Calculated properties

Crystal  Symmetry  System  Theory  Remark  Result
Ta2P  Pnnm, no. 58  -  r²SCAN  metallic, and in good metals electrons carry most of the heat  bulk over shear modulus 1.97; longitudinal sound speed 5.33 km/s; transverse sound speed 2.93 km/s; mean sound speed 3.27 km/s; Debye temperature 388 K; minimum lattice thermal conductivity 0.99 W/(m K)
AsSBr  P21/c, no. 14  evaluated at temperature T = 300 K  r2SCAN+rVV10  -  cubic forces at classical thermal displacements percent of harmonic 16; four phonon percent of heat carrying phonons scattering 12; tunnelling percent of conductivity 7
EuSr3Cl8  I4/mmm, no. 139  -  HSE  -  calculated least direct gap 3.89 eV
C2/m CoGe(100) on Pna21 BeSiN2(120)  -  -  r2SCAN+rVV10  -  shortest distance across 1.99 Å; interface dipole 0.0279 eV
Sn3Ge2Si7  Cm, no. 8  ε_[001] = +2.4%, uniaxial  PET-OMat-S (machine-learned potential)  -  volume 24.5 Å³/atom
Y4AgIn3  Im-3m  -  r²SCAN  -  phonon-limited resistivity at 300 K along the best direction in r2SCAN 46.26 μΩ cm; ratio of the highest to the lowest resistivity by direction in r2SCAN 1.00; phonon-limited resistivity at 77 K by Ziman's formula in r2SCAN 9.59 μΩ cm; rise of the phonon-limited resistivity with temperature at 300 K in r2SCAN 0.345 % per K; Drude lifetime of the electrons at 300 K in r2SCAN 8.7 fs; plasma energy in r2SCAN 3.49 eV
PdRh2  P-3m1, no. 164  -  r²SCAN  -  width of hyperbolic range 0.00 eV; mean interband ε2 from 800 to 2500 nm 86
Al2Ru3TaTi4  P4mm, no. 99  -  GGA-PBEsol  -  formation energy -0.48 eV/atom